crystal & symmetry & case & theory & remark & result \\
\hline
Nb$_2$Co & I4/mcm, No. 140 & -1.5% biaxial strain in the (110) plane & PET-OMAD-S (machine-learned potential) & without LO-TO splitting & highest-frequency Γ mode without LO–TO splitting 287 cm-1 \\
Fm-3m BaF2(111) on Pnma YCuS2(101), fit 3 & - & - & r2SCAN+rVV10 with HSE06 band edges & - & ΔE$_v$ (BaF$_2$ relative to YCuS$_2$) -4.12 eV; ΔE$_c$ (BaF$_2$ relative to YCuS$_2$) 2.07 eV \\
Ba$_3$AgUS$_6$ & R-3c, No. 167 & - & r2SCAN+rVV10 and PBEsol+U & - & static dielectric constant ε$_0$ 15.3 \\
Zr2Ir3Al2 & R-3m & on the lattice of Zr2Ir3In2 & PET-OMat-S (machine-learned potential) & - & lowest optical phonon frequency at Γ (imaginary shown as negative) 68.26 cm-1 \\
ZrMo$_2$O$_6$ & P2$_1$/c, No. 14 & - & DFT (r2SCAN) & - & magnetic moment per atom 0.00 μB/atom \\
SnHg$_3$S$_4$ & P-43m, No. 215 & +2% biaxial strain in the (001) plane & DFT (r2SCAN) & - & CBM effective mass 0.30 m₀ \\
MgAl3GeN5 & P21 & - & DFT (r2SCAN) & - & E$_{form}$ -1.25 eV atom⁻¹ \\
TiV2Ir & F-43m & - & DFT (r2SCAN) & - & nearest-neighbour Ti–Ir distance 2.64 Å; nearest-neighbour Ti–V distance 2.64 Å; smallest vanadium–vanadium separation d$_{min}$ 2.64 Å \\
PtFe$_4$Ni$_3$ & C2, No. 5 & +3% uniaxial strain along [100] & DFT (PBEsol) & - & length of lattice vector a 5.220 Å; b-axis length 10.16 Å; c 4.353 Å; mass density 10.61 g/cc; average nearest-neighbor distance ⟨d$_{NN}$⟩ 2.462 Å; d$_{min}$(Pt–first shell) 2.541 Å \\
SnGeSeTe & R3m, No. 160 & +3% biaxial strain in the (0001) plane & DFT (r2SCAN) & - & ΔE vs. the undeformed cell 11.92 meV atom⁻¹; average of the two in-plane principal stresses (tension taken as positive) 2.230 GPa \\
YCu$_9$Ga$_2$ & I4$_1$/amd, No. 141 & - & DFT (r2SCAN) & - & free-carrier plasma energy without interband screening 4.38 eV; first (lowest) plasmon energy 13.25 eV; quasi-static Q$_{LSPR}$ (−ε$_1$/ε$_2$) at 633 nm 1.2; total solar absorptance of an opaque surface 25 %; visible light transmission (VLT) through a 10 nm film 36 %; spectral width of the indefinite-permittivity range 0.00 eV \\
SrNiSb & P6$_3$/mmc, No. 194 & - & r2SCAN+rVV10 & - & average imaginary part of the interband relative permittivity (800–2500 nm) 14 \\
Sr(OH)Cl & P6$_3$mc, No. 186 & - & DFT (r2SCAN) & - & elastic shear modulus 18 GPa; elastic modulus (E) 46 GPa \\
MgCd$_2$Hg$_2$Te$_5$ & R3m, No. 160 & - & DFT (r2SCAN) & - & lowest optical phonon frequency at Γ (imaginary shown as negative) 16.58 cm-1 \\
YMn4Si2 & P42/mnm, no. 136 & - & DFT (r2SCAN) & - & magnetic moment per atom 0.00 μB/atom \\
Sc$_2$MnMoO$_6$ & R3, No. 146 & - & DFT (r2SCAN) & doubtful: two programs disagree under PBEsol & reflectance (589 nm) 12.15 %; extinction coefficient at 589 nm 0.008; extinction coefficient at 193 nm 0.946 \\
LuCr$_4$Al$_8$ (110) & I4/mmm, No. 139 & outermost layer a half layer of Cr, subsurface 2 Al & DFT (r2SCAN) & - & vacuum work function 4.30 eV \\
Au$_3$ScO$_6$ & P-1, No. 2 & Au$_{\mathrm{i}}$ & hybrid DFT (HSE06) & further charges may be stable & acceptor ionization energy (-1/0) 1.85 eV; transition level ε(-1/0) measured down from the CBM 0.69 eV \\
Pd$_{12}$Ag$_3$Al & P4/mmm, No. 123 & - & DFT (r2SCAN) & - & Pd 4d contribution to N(E$_F$) in states per eV per Pd atom 1.16; Ag 4d contribution to N(E$_F$) in states per eV per Ag atom 0.094; Al 3p contribution to N(E$_F$) in states per eV per Al atom 0.19 \\
Sr$_3$W$_5$N$_{12}$ & Ia-3d, No. 230 & - & DFT (r2SCAN) & - & CBM effective mass 0.60 m₀ \\
FeRh$_4$Al$_3$ & P4/mmm, No. 123 & - & DFT (r2SCAN) & - & magnetic moment per atom 0.00 μB/atom \\
Ti$_8$C$_2$N & C2/m, No. 12 & - & DFT (r2SCAN) & - & ρλ along the worst axis 21.6 ×10⁻¹⁶ Ω m² \\
LaRu$_4$Ge$_6$ & I-42m, No. 121 & - & DFT (r2SCAN) & - & average formation energy E$_f$ for a vacancy set 2.21 eV \\
In$_3$HfF$_7$ & Cm, No. 8 & - & r2SCAN shifted to the HSE06 gap & - & principal refractive index at 589 nm (axis close to the bc-plane normal) 1.87; n (E ∥ b, λ = 589 nm) 1.99; n at 589 nm along the indicatrix axis 8° from the crystallographic c axis 2.05 \\
olivine-type Mg$_2$SiSe$_4$ & - & - & DFT (r2SCAN) & - & bulk modulus B 49 GPa \\
K$_2$ZnTiSe$_4$ & I-4, No. 82 & - & r2SCAN+rVV10 & - & cell volume per atom 29.1 Å^3/atom \\
MgRu$_2$Ge$_2$ & P4/mbm, No. 127 & Mg$_{\mathrm{Ge}}^{0}$, 30-atom cell & DFT (r2SCAN) & - & average outward relaxation of the first-neighbor shell around the defect 0.043 Å; max. displacement of host atoms 0.210 Å \\
Ni(001) on N-ended TaN(10−12) (tungsten carbide structure) & - & - & r2SCAN+rVV10 & - & interface separation energy 2.91 J/m^2; work of adhesion (lesser of the work of separation and twice the metal surface energy) 2.91 J/m^2; angle of contact 90.0 degrees; interfacial separation 1.46 Å \\
ZnNi$_2$In & P6$_3$/mmc, No. 194 & - & DFT (PBEsol) & - & calculated band-gap energy 0.00 eV \\
TmZnSn$_2$ & P4/nmm, No. 129 & - & DFT (r2SCAN) & - & bulk modulus B 70 GPa \\
Tm$_2$Ni$_3$B$_6$ & Cmmm, No. 65 & - & DFT (r2SCAN) & - & cell volume per atom 10.2 Å^3/atom \\
ZnVP$_2$O$_7$ & P-1, No. 2 & - & r2SCAN+U & - & effective density of states in the valence band at 300 K 1.3e+21 per cm³; spacing between the uppermost valence band and the next one of like spin 0.00 eV \\